DFT results

LDA predicts that the yttrium aluminum silicide YAlSi [I41md] has a formation energy of -0.68 eV per atom.
r²SCAN gives the yttrium scandium titanium germanide Y2ScTiGe2 [P42/mmc] a formation energy of -0.82 eV per atom.
r²SCAN gives the cobalt silver tin germanide CoAgSnGe2 [Pmmn] a formation energy of 0.05 eV per atom.
PET-MAD-S 1.6+D3(BJ) (machine-learned potential) predicts that IrTeCl [P3m1] has a formation energy of -0.44 eV per atom.
vdW-DF-C09 gives Bi2Se2Te [Immm] (remark: doubtful: it relaxed to a cell whose proportions differ from the given one's by over 8%) a formation energy of -0.23 eV per atom. In experiments on Bi2Se2Te (R-3m), the formation enthalpy is -128 kJ/mol.
r2SCAN+rVV10 predicts that intermetallic AgCuPdSn [Pmmm] has a formation energy of -0.14 eV per atom.
LDA predicts that Sc2Te3 [Fmm2] (remark: doubtful: it includes the strain energy of another functional's geometry) has a formation energy of -1.22 eV per atom.
r²SCAN predicts that the barium copper oxide BaCu4O5 [C2/m] has a formation energy of -1.17 eV per atom.
AM05 gives intermetallic CaMgPd2Zn [I-4m2] (remark: doubtful: it includes the strain energy of another functional's geometry) a formation energy of -0.49 eV per atom.
HSE06 gives RbKF2 [Fm-3m] a formation energy of -2.66 eV per atom.
r2SCAN+rVV10 gives Ba2OSe [Pnma] a formation energy of -2.47 eV per atom.
optB86b-vdW gives intermetallic Mn3Ni [Pm-3m] (remark: doubtful) a formation energy of -0.01 eV per atom.